According to r²SCAN+D3(BJ), Ga$_5$N$_2$P$_3$ (Imm2, #44) has a volume of the conventional unit cell of 321.3 Å³ and a number of formula units Z of 2.
According to SevenNet-0 (machine-learned potential), Li$_2$TaNbO$_6$ (R3, #146) has a unit-cell volume (hexagonal axes) of 329.7 Å³ and a number of formula units Z of 3.